Crystal & Symmetry & Case & Method & Result \\
\hline
HfZrTi3N5 & I4mm & C substituting for N (next to 1 Hf, 4 Ti and 1 Zr), 4% C & r²SCAN+SOC & near-Fermi-level density of states (DOS, window half-width ≈ 0.4 eV) 0.396 states/eV per atom \\
Ba₃As₂O₈(0001) (R-3m)/BaZrN₂(001) (P4/nmm) stack & - & - & r²SCAN+rVV10 & work of interfacial separation 0.634 J/m2; shortest film–substrate distance 2.82 Å; interface dipole Δ -0.336 eV \\
rhombohedral Sc-Ni-Au-Ga compound Sc₄NiAu₂Ga & R-3m, No. 166 & - & MACE-MPA-0 (machine-learned potential) & compression modulus 85 GPa \\
monoclinic Fe-Co-Pt compound FeCo₆Pt & C2/m, No. 12 & - & r2SCAN meta-GGA & single-crystal elastic constant C46 0.5 GPa \\
monoclinic KCN₅O₂ & P2₁/c, No. 14 & - & DFT (PBEsol) & formation energy from the elements -0.24 eV atom⁻¹ \\
orthorhombic Cs₂PdI₂Br₂ & Pmm2, No. 25 & - & r²SCAN+rVV10 & electron effective mass m* 0.87 m_e \\
Ni5RhCu2 & Immm & - & r2SCAN meta-GGA & mean Bader effective charge QB of Ni 0.04 e; mean Bader effective charge QB of Rh -0.37 e; mean Bader effective charge QB of Cu 0.09 e \\
orthorhombic cesium lanthanum zinc telluride CsLaZnTe₃ & Cmcm, No. 63 & T = 300 K & r²SCAN+rVV10 & lattice thermal conductivity κL of an individual 100 nm crystallite along the a axis 1.2 W/m·K; κL along b in a single 100 nm grain 0.31 W/m·K; single-grain lattice thermal conductivity κl (c axis, 100 nm grain) 0.72 W/m·K \\
NpSbTe4 & C2/m & - & r²SCAN+rVV10 & basal spacing of the crystal 6.65 Å; nearest atom-pair distance across the interlayer gap 3.84 Å \\
orthorhombic pentalithium aluminate & Pmmn, No. 59 & - & r2SCAN meta-GGA & mean Bader effective charge QB of Li 0.88 e; mean Bader effective charge QB of Al 2.53 e; mean Bader effective charge QB of O -1.74 e \\
monoclinic cesium sodium vanadium oxide Cs₂NaVO₄ & P2₁/m, No. 11 & - & r²SCAN shifted to the HSE06 gap & nb(589 nm) 1.80; refractive index at 589 nm for light polarized at 8° to a 1.81; n(589 nm) nearly ⊥ ab 1.82 \\
CaMnOS & P63mc & - & r²SCAN shifted to the HSE06 gap & threshold energy for direct absorption of 1 per micrometer 3.73 eV; calculated energy difference ΔE (absorption onset minus band gap) 0.01 eV; threshold energy for direct absorption of 10 per micrometer 3.81 eV; 589 nm absorption coefficient due to k-conserving transitions 0.00 per μm; ideal solar cell efficiency for a 0.5 μm thick absorber with direct absorption only 0.5 % \\